Formula	Space group	Functional	Remark	Result
CMo2	P-3m1, #164	r²SCAN+rVV10	-	unit cell volume 37.21 Å³; number of formula units Z 1
GeTe7S8O32	P1, #1	DFT-HSE06	-	unit cell volume 740.2 Å³; number of atoms in the cell 48
MnP-type rhodium germanide	-	DFT-r2SCAN	-	cell volume V (8 atoms) 120.9 Å³; volume per atom 15.11 Å³
Sc2GaB2	Pmm2	DFT-r2SCAN	-	unit cell volume (80 atoms) 1112 Å³
cubic potassium hexabromoplatinate(IV)	-	DFT-PBE	-	unit-cell volume (Z = 4) 1179 Å³
Ta3Nb3PN5	C2, #5	DFT-PBE	-	cell volume 283.7 Å³; number of atoms in the cell 24
silver sulfide	Fm-3m, #225	MACE-MPA-0 (machine-learned potential)	-	volume of the conventional unit cell (12 atoms) 243.4 Å³; volume per atom 20.29 Å³
Au2SiS3	Cc, #9	PET-OMat-S (machine-learned potential)	-	unit cell volume (Z = 4) 659.3 Å³
Zr2PdZn	P4/mmm, #123	DFT-r2SCAN	-	unit-cell volume (4 atoms) 73.76 Å³
Ba3Pb2S7	P21/c, #14	r²SCAN+rVV10	-	volume of the conventional unit cell 1411 Å³; number of formula units Z 4; volume per atom 29.40 Å³
Ti2WC2	R3m	DFT-PBEsol	-	unit-cell volume (hexagonal axes, Z = 3) 170.6 Å³; volume per atom 11.37 Å³
Cs8Co2Se6I3	Cm	r²SCAN+rVV10	-	volume of the unit cell (Z = 2) 1536 Å³; volume per atom 40.41 Å³
Ca4Ta2O9	Pbcn	DFT-r2SCAN	-	unit cell volume 812.4 Å³; number of atoms in the cell 60; volume per atom 13.54 Å³
TiSnS4	P-3m1, #164	DFT (LDA)	-	unit-cell volume 117.8 Å³; number of formula units Z 1
Zr3STe3Se2	P1, #1	HSE06+D3(BJ)	-	unit cell volume 233.4 Å³; number of atoms in the cell 9; volume per atom 25.93 Å³
bismuth sulfide	C2/c, #15	r²SCAN+D3(BJ)	-	cell volume 546.9 Å³; number of atoms in the cell 20
CdHfZn	I4mm, #107	DFT (LDA)	-	conventional cell volume (Z = 2) 104.4 Å³; volume per atom 17.40 Å³
Ba2FeTaO6	P4/mmm	DFT-r2SCAN	not the ground state	unit cell volume 134.8 Å³; number of formula units Z 1; volume per atom 13.48 Å³
lithium chromium titanate	Imma, #74	MACE-MPA-0 (machine-learned potential)	-	unit cell volume (28 atoms) 300.1 Å³
BaCd2Sb2	P-3m1	PET-OMat-S (machine-learned potential)	-	volume of the conventional unit cell (Z = 1) 168.3 Å³
LiZrAsO5	C2/c	SevenNet-0 (machine-learned potential)	-	volume of the unit cell (32 atoms) 448.6 Å³
manganese monoboride	I41/amd, #141	DFT-r2SCAN	-	cell volume V (16 atoms) 134.3 Å³
In2GaP3	Imm2, #44	PET-MAD-S 1.6 (machine-learned potential)	-	conventional cell volume 285.3 Å³; number of formula units Z 2
hafnium silicate	Pmma, #51	DFT-PBEsol	-	cell volume 272.3 Å³; number of atoms in the cell 12
wulfenite (PbMoO4)	I41/a	DFT (LDA)	-	cell volume V (24 atoms) 334.7 Å³
α-bismuth oxide	P21/c, #14	DFT-r2SCAN	-	volume of the unit cell (20 atoms) 332.6 Å³; volume per atom 16.63 Å³
AuInTe2	P3m1, #156	PET-MAD-S 1.6 (machine-learned potential)	-	unit cell volume 135.7 Å³; number of formula units Z 1
ZrTe2S	P21/m, #11	r²SCAN+D3(BJ)	-	unit cell volume 213.5 Å³; number of atoms in the cell 8
Ba4CuAgO8	Cmmm, #65	DFT-PBEsol	-	unit cell volume 421.7 Å³; number of atoms in the cell 28
CaGe2P2	C2/m, #12	DFT (LDA)	-	volume of the unit cell (Z = 2) 196.1 Å³
CrB-type NdPt	-	DFT-PBE	-	volume of the conventional unit cell (Z = 4) 195.8 Å³; volume per atom 24.47 Å³
CoV2O5F2	C2/m, #12	r²SCAN+U	-	conventional cell volume 229.4 Å³; number of atoms in the cell 20; volume per atom 11.47 Å³